Computed values

[r2SCAN] K2NpSbO6 in Fm-3m: conduction-band effective mass = 1.60 m_0
[r²SCAN+rVV10] Bi2MnSe4 in C2/m: conduction-band effective mass = 0.21 m_0
[r²SCAN+U+rVV10] trigonal KNiIrBr₆ in P312, no. 149: conduction-band effective mass = 7.10 m_0
[PBEsol] Na3BrI2 in Imm2: conduction-band effective mass = 0.37 m_0
[r²SCAN+SOC] CsKH2S2 in Pm: conduction-band effective mass = 0.41 m_0
[PBEsol] monoclinic B₆As₅Sb in Cm, no. 8, (001) plane strained biaxially by +2%: conduction-band effective mass = 0.29 m_0
[PBEsol] chalcopyrite magnesium silicon phosphide in I4̄2d, no. 122: conduction-band effective mass = 0.34 m_0
[r2SCAN] cubic LiIrPbH₆ in F4̄3m, no. 216: conduction-band effective mass = 0.49 m_0
[r2SCAN] SrHfGeO5 in C2/c: conduction-band effective mass = 0.46 m_0
[r²SCAN+rVV10+SOC] monoclinic ordered ScTeCl₀.₅Br₀.₅ in Cm, no. 8 (remark: doubtful): conduction-band effective mass = 1.44 m_0
[r2SCAN] tetragonal ordered CsBa₀.₅Sr₀.₅Cl₃ in P4/m, no. 83: conduction-band effective mass = 0.44 m_0
[HLE16] rhombohedral Ti₃Si₄C₇ in R3m, no. 160, (0001) plane strained biaxially by +0.8% (remark: doubtful): conduction-band effective mass = 0.98 m_0
[r²SCAN+rVV10] C6H9Cl3O3 in P21: conduction-band effective mass = 6.00 m_0
[r²SCAN+rVV10] C18H20Cu2I2N2O4S2 in P-1: conduction-band effective mass = 7.10 m_0
[r2SCAN] trigonal Ba₃HfSnPbO₉ in P3m1, no. 156: conduction-band effective mass = 0.28 m_0
[r2SCAN] orthorhombic LuSc₂In₂N₅ in Imm2, no. 44: conduction-band effective mass = 0.84 m_0
[PBEsol] monoclinic K₂TeBr₄I₂ in C2/m, no. 12, (010) plane strained biaxially by -3% (remark: doubtful): conduction-band effective mass = 0.45 m_0
[HSE06] tetragonal Cd₃SnSe₄ in I4̄2m, no. 121 (remark: doubtful): conduction-band effective mass = 0.75 m_0
[r²SCAN+rVV10] orthorhombic K₂Pa₂S₅ in Cmce, no. 64: conduction-band effective mass = 7.30 m_0
[r²SCAN+rVV10] LiPbP in R-3m: conduction-band effective mass = 0.41 m_0
[r2SCAN] monoclinic cadmium metatantalate (CdTa₂O₆) in C2/m, no. 12 (remark: doubtful): conduction-band effective mass = 0.93 m_0
[HLE17] rhombohedral NaCdBr₃ in R3̄, no. 148: conduction-band effective mass = 0.46 m_0
[r2SCAN] K3TlIn2I6 in Cm: conduction-band effective mass = 0.37 m_0
[r2SCAN] rhombohedral In₆ReO₁₂ in R3̄, no. 148: conduction-band effective mass = 3.90 m_0
[LAK] monoclinic YAgSSe in P2₁, no. 4, at p = 6 GPa: conduction-band effective mass = 0.68 m_0
[r2SCAN] cubic ordered K₀.₂₅Na₀.₇₅PaO₃ in Im3̄, no. 204: conduction-band effective mass = 4.90 m_0
[r²SCAN+U] triclinic CrV(PO₄)₂F₂ in P1̄, no. 2: conduction-band effective mass = 5.40 m_0
[r²SCAN+rVV10] orthorhombic RbZnAlAs₂ in Cmme, no. 67: conduction-band effective mass = 0.34 m_0
[r²SCAN+rVV10] C17H14Cl2N2O2 in P-1: conduction-band effective mass = 3.10 m_0
[r²SCAN+rVV10] Cs8OCl3F3 in R-3m: conduction-band effective mass = 0.54 m_0
[r²SCAN+rVV10] orthorhombic La₂MnSnSe₅ in Cmc2₁, no. 36: conduction-band effective mass = 0.83 m_0
[r2SCAN] cubic ZnCoAl₄O₈ in F4̄3m, no. 216: conduction-band effective mass = 3.00 m_0